Computed values

Task: estimate the r2SCAN meta-GGA result for Na3YH2O2 in R-3m.
Answer: theoretical smallest direct gap 4.79 eV

Task: estimate the HSE06 hybrid DFT result for Cs₃Sn₂I₂Br₅ in I4/mmm.
Answer: theoretical energy gap 1.31 eV